First-principles data

formula  space group  lab value  theory  computed Eg^dir [eV]
orthorhombic GaS  Fmm2, No. 42  GaS (P63/mmc): smallest direct gap = 2.83 eV (single crystal, 298 K, peak position, possibly excitonic, reflection peak)  DFT (LDA)  1.606